r2SCAN predicts that 6H-Ba3InRu2O9 has a G-modulus of 59.5 GPa, an elastic modulus of 156 GPa, a Poisson's ratio of 0.31, a mass density of 6.85 g/cc, a bulk modulus of 134 GPa and a Ranganathan–Ostoja-Starzewski anisotropy index of 0.27.
HSE06+D3 gives bismuth(III) azide (Bi(N3)3) in No. 2 a formation energy from the elements of 0.6 eV atom⁻¹.
r2SCAN+rVV10 shifted to the HSE06 gap gives Rb2MgIBr3 in Immm a direct optical absorption onset E_onset at 1 μm⁻¹ of 4.85 eV, a calculated energy difference ΔE (absorption onset minus band gap) of 0.39 eV, a direct optical absorption onset E_onset at 10 μm⁻¹ of 5.75 eV, a direct contribution to the absorption coefficient at 589 nm of 0.00 per μm and a photovoltaic efficiency limit of a 0.5 μm film from direct optical transitions of 0.0 %.
r2SCAN gives NbPd8Al2 in No. 12 a stiffness coefficient c46 of 15.0 GPa.
r2SCAN with spin–orbit coupling gives Ni3Pt in I4/mmm a m_L(Pt) with spins along the a direction of 0.118 Bohr magnetons.
r2SCAN predicts that LaTiOsO6 in No. 149 has a CBM effective mass of 20.00 m0.
r2SCAN shifted to the HSE06 gap predicts that CaMg3O4 in Cmmm has a refractive index along the a axis at 589 nm of 1.78, a refractive index along the b axis at 589 nm of 1.77 and a c-axis refractive index at 589 nm of 1.77.
LDA predicts that WMoCrC3 in No. 174 (remark: doubtful: it includes the strain energy of another functional's geometry) has a formation energy from the elements of -0.1 eV atom⁻¹.
r2SCAN+U predicts that iron(II) metasilicate (FeSiO3) in No. 61 has an energy above the ground-state hull of 0.0 meV/atom and a mass density of 3.97 g/cc. In experiments on FeSiO3 (Pbca), the density is 3.9 g/cm³ (ferrosilite (orthorhombic)).
r2SCAN predicts that Re14RuOs in No. 156 has a magnetic moment of 0.0 μ_B/atom.
r2SCAN predicts that VP on GaN(10-10) has an interfacial energy per unit area (γ_int) of 1.95 J/m².
PET-OMat-S (machine-learned potential) predicts that Na2Li2MoO4 in No. 12 (remark: without LO-TO splitting) has a highest-frequency Γ mode without LO–TO splitting of 611 cm⁻¹.
r2SCAN gives LaMg8Ni4 in No. 139 an Im ε_inter at ħω = 3 eV of 10 and an Im ε_inter at ħω = 5 eV of 4.4.
r2SCAN predicts that CrMnIrGe in F-43m has a 3d-projected electron count per Cr site in the occupied bands of 5.2, a DOS-weighted average of E − E_F over occupied Cr 3d states of -2.92 eV, a 3d-projected electron count per Mn site in the occupied bands of 5.6, a DOS-weighted average of E − E_F over occupied Mn 3d states of -3.63 eV, a 5d-projected electron count per Ir site in the occupied bands of 8.1 and a DOS-weighted average of E − E_F over occupied Ir 5d states of -4.07 eV.
r2SCAN+rVV10 shifted to the HSE06 gap gives YAgCdCl6 in No. 163 a static index of refraction (electronic only) of 1.85, an electronic contribution to the dielectric constant of 3.42, a RI at 589 nm of 1.89, a long-wavelength refractive-index anisotropy of 0.019, a birefringence (λ = 589 nm) of 0.019 and an Abbe number (ν_d) of 33.
r2SCAN+rVV10 predicts that Ba5Bi2OS in P4/mmm (remark: has imaginary modes) has a largest imaginary phonon frequency of -77 cm⁻¹, a high-frequency edge of the phonon DOS of 382 cm⁻¹ and a maximum ω_LO(Γ) of 273 cm⁻¹.